At the PBE level, PtAlMo6 (space group Pm-3) shows a volume of the unit cell (8 atoms) of 124.2 Å³.